DFT results

Formula; Space group; Theory; Result
Mg4Pt2InAl; P-6m2; DFT (r2SCAN); "Al 3p orbital occupancy per atom 2.9; Al 3p-band center vs. E_F (occupied states) -2.87 eV"
KCdAsCl6; #149; r²SCAN+rVV10; "K 3p orbital occupancy per atom 6.0; occupied K 3p band center relative to the valence band maximum -11.70 eV; Cd 4d orbital occupancy per atom 10; occupied Cd 4d band center relative to the valence band maximum -6.95 eV; As 4s orbital occupancy per atom 2.0; occupied As 4s band center relative to the valence band maximum -8.86 eV"
Cs2TlAg2Br7; #139; r²SCAN+rVV10; "Cs 5p orbital occupancy per atom 6.0; Cs 5p-band center vs. E_F (occupied states) -7.26 eV; Tl 6s orbital occupancy per atom 2.0; Tl 6s-band center vs. E_F (occupied states) -3.88 eV; Tl 6p orbital occupancy per atom 0.7; Ag 4d orbital occupancy per atom 9.6"
NH4NiPO4·6H2O; Pmn21; r²SCAN+U+rVV10; "P 3p orbital occupancy per atom 1.1; occupied P 3p band center relative to the valence band maximum -4.55 eV; O 2p orbital occupancy per atom 5.1; occupied O 2p band center relative to the valence band maximum -3.36 eV"
Ni2MnSe4; #12; DFT (r2SCAN); "Ni 3d orbital occupancy per atom 8.6; Ni 3d-band center vs. E_F (occupied states) -2.50 eV; Mn 3d orbital occupancy per atom 5.4; Mn 3d-band center vs. E_F (occupied states) -3.22 eV; Se 4p orbital occupancy per atom 4.6; Se 4p-band center vs. E_F (occupied states) -3.64 eV"
Cm(OH)2Cl; #11; DFT (r2SCAN); "Cm 6d orbital occupancy per atom 1.1; mean energy of filled Cm 6d states referenced to the top of the valence band -3.05 eV; Cm 5f orbital occupancy per atom 7.1; mean energy of filled Cm 5f states referenced to the top of the valence band -0.72 eV; O 2p orbital occupancy per atom 4.9; occupied O 2p band center relative to the valence band maximum -3.07 eV"
BaCa2Rh; #63; DFT (r2SCAN); "Ba 5p orbital occupancy per atom 6.0; Ba 5p-band center vs. E_F (occupied states) -13.95 eV; Rh 4d orbital occupancy per atom 9.1; Rh 4d-band center vs. E_F (occupied states) -1.77 eV"
MgZn2Br6·6H2O; #71; r²SCAN+rVV10; "Zn 3d orbital occupancy per atom 10; occupied Zn 3d band center relative to the valence band maximum -5.20 eV; O 2p orbital occupancy per atom 5.1; occupied O 2p band center relative to the valence band maximum -4.09 eV; H 1s orbital occupancy per atom 0.4; occupied H 1s band center relative to the valence band maximum -6.90 eV"
Sc4TiCu5; #123; DFT (r2SCAN); "Sc 3d orbital occupancy per atom 2.0; Sc 3d-band center vs. E_F (occupied states) -1.91 eV; Ti 3d orbital occupancy per atom 3.0; Ti 3d-band center vs. E_F (occupied states) -1.56 eV; Cu 3d orbital occupancy per atom 9.7; Cu 3d-band center vs. E_F (occupied states) -3.38 eV"
Sr3Zn2Ga4; #187; DFT (r2SCAN); "Zn 3d orbital occupancy per atom 10; Zn 3d-band center vs. E_F (occupied states) -7.30 eV; Ga 4s orbital occupancy per atom 1.3; Ga 4s-band center vs. E_F (occupied states) -6.27 eV; Ga 4p orbital occupancy per atom 2.8; Ga 4p-band center vs. E_F (occupied states) -1.90 eV"
Li3PdPu2Se6; #12; DFT (r2SCAN); "Pd 4d orbital occupancy per atom 8.9; Pd 4d-band center vs. E_F (occupied states) -3.25 eV; Pu 6d orbital occupancy per atom 2.1; Pu 5f orbital occupancy per atom 5.3; Pu 5f-band center vs. E_F (occupied states) -0.78 eV; Se 4p orbital occupancy per atom 4.6"
Ba5PdP; P21/m; r²SCAN+rVV10; "Ba 5p orbital occupancy per atom 6.0; Ba 5p-band center vs. E_F (occupied states) -14.32 eV; Pd 4d orbital occupancy per atom 9.7; Pd 4d-band center vs. E_F (occupied states) -2.77 eV; P 3p orbital occupancy per atom 5.0; P 3p-band center vs. E_F (occupied states) -1.97 eV"